Within r²SCAN+rVV10, the sodium thallium scandium chloride NaTl2ScCl6 in P2_1/c, monoclinic is found to have a computed direct band gap with SOC of 3.84 eV.
Within r2SCAN meta-GGA, the strontium tantalum oxide Sr4Ta2O9 in P6_3/m, hexagonal is found to have a computed direct band gap with SOC of 4.92 eV.
Within r²SCAN+rVV10, Ac4N2S3 in Pnnm is found to have a computed direct band gap with SOC of 1.92 eV.